Computed values

r²SCAN run on B2 MnV finished: cell volume V (Z = 1) = 23.30 Å³
r²SCAN run on CuSnF6 (No. 2) finished: cell volume V = 105.0 Å³, number of formula units Z = 1